DFT results

kesterite Ag2ZnSnTe4, temperature: 300 by HSE06 => κ_ph at 300 K along the most thermally conductive direction, from the BTE at the HSE06 level 1.88 W/m·K, mean lattice contribution to the thermal conductivity at 300 K with all elements monoisotopic (Boltzmann equation, HSE06) 1.87 W/m·K, HSE06-BTE ratio of four-phonon to total scattering for heat-conducting modes at T = 300 K 24.0 %, phonon MFP at 50% of cumulative κ_L at 300 K from the HSE06 Boltzmann transport equation 114.9 nm, κ_lat (a axis, 300 K, HSE06 BTE) 1.88 W/m·K, κ_ph,b (300 K, HSE06 BTE) 1.88 W/m·K
Ag2CuSbS4 (space group I-42m), temperature: 300 by HSE06 => κ_ph at 300 K along the most thermally conductive direction, from the BTE at the HSE06 level 1.12 W/m·K, mean lattice contribution to the thermal conductivity at 300 K with all elements monoisotopic (Boltzmann equation, HSE06) 1.07 W/m·K, HSE06-BTE ratio of four-phonon to total scattering for heat-conducting modes at T = 300 K 32.0 %, phonon MFP at 50% of cumulative κ_L at 300 K from the HSE06 Boltzmann transport equation 24.4 nm, κ_lat (a axis, 300 K, HSE06 BTE) 1.12 W/m·K, κ_ph,b (300 K, HSE06 BTE) 1.12 W/m·K